First-principles data

crystal & space group & method & result \\
\hline
zincblende GeSi & - & Boltzmann equation in r²SCAN & lattice thermal conductivity anisotropy ratio κ_max/κ_min at 300 K (BTE, r2SCAN) 1.00; lowest principal lattice thermal conductivity at 300 K from the phonon Boltzmann equation with r2SCAN force constants 135.14 W m-1 K-1; r2SCAN average phonon linewidth-to-frequency ratio at 300 K 0.2 %; Tr(κL)/3 at 300 K from DFT (r2SCAN) and the Boltzmann transport equation 135.14 W m-1 K-1 \\
Mg4Se3S & R3m & Boltzmann equation in r²SCAN+rVV10 & lattice thermal conductivity anisotropy ratio κ_max/κ_min at 300 K (BTE, r2SCAN) 1.49; lowest principal lattice thermal conductivity at 300 K from the phonon Boltzmann equation with r2SCAN force constants 12.17 W m-1 K-1; mean relative phonon linewidth at 300 K (dispersion-corrected r2SCAN) 0.7 %; Tr(κL)/3 at 300 K from DFT (r2SCAN) and the Boltzmann transport equation 16.15 W m-1 K-1 \\